DFT results

compound; space group; system; functional; remark; result
Al2NP; R3m, #160; -0.8% (10-10) biaxial strain; rev-vdW-DF2; -; "energy relative to the unstrained cell 1.451 meV/atom; mean in-plane stress, positive in tension -1.963 GPa"
BaCu2O2; I41/amd; +1.5% biaxial strain in the (110) plane; rigid-ion Morse (force field); doubtful: it relaxed to a cell whose proportions differ from the given one's by over 8%; "energy relative to the unstrained cell 1.855 meV/atom; mean in-plane stress, positive in tension 1.218 GPa"
MgRb2CsBr5; Immm, #71; +1.5% (100) biaxial strain; PBEsol; -; "energy relative to the unstrained cell 1.785 meV/atom; mean in-plane stress, positive in tension 0.509 GPa"
Mg5S2Te3; I-4m2, #119; under +5.4% shear between [110] and [001]; r2SCAN; -; "energy relative to the unstrained cell 5.593 meV/atom; shear stress 1.159 GPa"
D019 Fe3Ge; P63/mmc; +1.2% uniaxial strain along [0001]; PET-OMat-S (machine-learned potential); -; "energy relative to the unstrained cell 1.160 meV/atom; uniaxial stress, positive in tension 2.535 GPa"
GaIn5As3Sb3; Pmm2, #25; -0.75% (100) biaxial strain; PET-OMat-S (machine-learned potential); -; "energy relative to the unstrained cell 0.935 meV/atom; mean in-plane stress, positive in tension -0.630 GPa"
D019 Ti3Sn; P63/mmc; -1% biaxial strain in the (0001) plane; PBEsol; -; "energy relative to the unstrained cell 3.081 meV/atom; mean in-plane stress, positive in tension -2.594 GPa"
SnNiLuLi; F-43m, #216; -1% (001) biaxial strain; OFR2; -; "energy relative to the unstrained cell 2.108 meV/atom; mean in-plane stress, positive in tension -1.978 GPa"